DFT results

Compound  Symmetry  Functional  Result
VHfZrNbO8  I-4  r2SCAN  unit cell volume 259.0 Å³; number of formula units Z 2
Mn3Co2RuGe6  Cmmm  PET-OMat-S (machine-learned potential)  unit cell volume 359.8 Å³; number of formula units Z 2; volume per atom 14.99 Å³
K2TiBr6  I4/m  PBEsol  unit cell volume 543.4 Å³; number of atoms in the cell 18; volume per atom 30.19 Å³
AlAsN2O  Cc  SevenNet-0 (machine-learned potential)  unit cell volume 283.6 Å³; number of formula units Z 4; volume per atom 14.18 Å³